- orthorhombic TiAsTe in #71: r2SCAN + SOC (remark: The undoped crystal's own electrons and holes change the coefficient by 10 μV/K or more up to 10²¹ per cm³ at 300 K, up to 10²¹ at 600 K and up to 10²¹ at 900 K, and the second set's often at heavier doping and lower temperature too. Those values, of which some even have their sign reversed, hang on the overlap, and on giving electrons and holes the same relaxation time. r2SCAN can close a real gap. HSE06 gives these bands no gap) undoped conductivity over relaxation time (c, 300 K) 36 ×10¹⁸ per Ω m s, undoped conductivity over relaxation time (c, 600 K) 38 ×10¹⁸ per Ω m s, undoped conductivity over relaxation time (c, 900 K) 41 ×10¹⁸ per Ω m s
- tetragonal Mg<sub>8</sub>S<sub>3</sub>Se<sub>4</sub>Te in #123: DFT-PBEsol volume 20 Å³ per atom
- tetragonal K<sub>4</sub>AgCl<sub>6</sub> in #128: r2SCAN+rVV10 hole mass (in the ab plane) 27 m_e, hole mass (along c) 0.86 m_e
- Tl4Y3BiS8 in R-3m: r2SCAN+rVV10 volume 26 Å³ per atom
- tetragonal Ag<sub>2</sub>BeSnSe<sub>4</sub> in #82, Sn vacancy defect (VSn): r2SCAN+rVV10 with HSE06 band edges unpaired electrons (charge +2) 0.00, unpaired electrons (charge +1) 1, unpaired electrons (charge 0) 0.00, unpaired electrons (charge -1) 1, unpaired electrons (charge -2) 2, unpaired electrons (charge -3) 1
- rhombohedral InNbO<sub>3</sub> in #148: HSE06, of the electrons alone, at long wavelengths birefringence 0.095, refractive index 2.137
- orthorhombic Pt<sub>4</sub>Al<sub>5</sub>Ge in #65: vdW-DF-C09 calculated band gap 0.0 eV
- Rb2NaFeF6 in Fm-3m: r2SCAN+U density 4.01 g/cm³, energy above competing phases -48 meV/atom
- Y2Zn6In in P-3m1: DFT-r2SCAN nearest neighbours (Zn–Zn) 2.54 Å, nearest neighbours (Zn–In) 2.74 Å, nearest neighbours (Y–Zn) 3.11 Å
- Cs2VBr4Cl2 in Fmmm: r2SCAN+U+rVV10 formation energy -1.6 eV per atom
- C10H13ClO2 in P21: r2SCAN+rVV10 electrons per atom (filled shells, Cl 3p) 5.1, band centre from the valence band top (filled shells, Cl 3p) -3.54 eV
- monoclinic TlCo(SO<sub>4</sub>)<sub>2</sub> in #12: r2SCAN+U shifted to the HSE06 gap calculated onset above band gap 0.05 eV, onset of direct absorption at 10 per μm 2.55 eV, direct absorption at 589 nm 0.00 per μm, efficiency of an ideal solar cell 0.5 μm thick by direct absorption 14.6 %
- wurtz-stannite Ag<sub>2</sub>ZnSiS<sub>4</sub>, Si vacancy defect (VSi): r2SCAN with HSE06 band edges unpaired electrons (charge +2) 0.00, unpaired electrons (charge +1) 1, unpaired electrons (charge 0) 0.00, unpaired electrons (charge -1) 1, unpaired electrons (charge -2) 0.00, unpaired electrons (charge -4) 0.00
- hexagonal YTaB<sub>4</sub> in #191: PBEsol + SOC plasma energy (a) 4.7 eV, plasma energy (c) 3.5 eV
- MnFe3In4 in P4/mmm: optPBE-vdW formation energy 0.3 eV per atom
- amorphous Ge<sub>36</sub>As<sub>28</sub>Te<sub>26</sub>S<sub>10</sub>: r2SCAN+rVV10 (remark: a learned potential made the glass; its conductivities tend to be high) Cahill-Pohl minimum thermal conductivity at 300 K 0.36 W/(m K), Cahill-Pohl minimum thermal conductivity at high temperature 0.37 W/(m K), longitudinal speed of sound 2.84 km/s, transverse speed of sound 1.61 km/s
- rhombohedral K<sub>2</sub>HfTe<sub>3</sub>O<sub>12</sub> in #166: DFT-r2SCAN electron density of states mass 0.42 m_e, effective density of conduction states at 300 K 6.8e+18 per cm³, distance to the next conduction band 3.14 eV, hole mass 3.0 m_e, hole density of states mass 8.8 m_e, effective density of valence states at 300 K 6.5e+20 per cm³
- tetragonal K<sub>2</sub>CoSnO<sub>4</sub> in #82: r2SCAN+U effective density of valence states at 300 K 4.4e+20 per cm³, distance to the next valence band of its spin 0.23 eV, distance to the valence top of the other spin 0.20 eV
- rhombohedral NiTiF<sub>6</sub> in #148: r2SCAN+U rms displacement along one axis at 0 K (Ni) 0.041 Å, rms displacement along one axis at 0 K (Ti) 0.039 Å, rms displacement along one axis at 0 K (F) 0.064 Å
- zircon-type ScVO4 in I41/amd, -1.2% uniaxial strain along [001]: HSE06+BSE binding energy of the lowest direct exciton 0.533 eV, reflectance at 589 nm 15.46 %, refractive index at 589 nm 2.296
- rhombohedral Hf<sub>2</sub>PS<sub>2</sub> in #166: r2SCAN+D3(BJ) calculated band gap 0.0 eV
- trigonal Al<sub>2</sub>GaP<sub>3</sub>Ge<sub>3</sub>S<sub>3</sub> in #157: r2SCAN+D3(BJ) volume 22 Å³ per atom
- tetragonal AgCdSeF in #129: PET-MAD-S 1.6 (machine-learned potential) (remark: without LO-TO splitting) highest zone-center phonon 303 cm⁻¹
- hexagonal Y<sub>3</sub>Mg<sub>3</sub>Ag<sub>2</sub> in #189: DFT-r2SCAN width of hyperbolic range 0.00 eV, mean interband ε2 from 800 to 2500 nm 35